| Formula | Symmetry | Method | Isochoric specific heat at 298 K [J/(g K)] |
|---|---|---|---|
| Bi1 Cu1 P2 Se6 | R-3 | r²SCAN+rVV10 | 0.284 |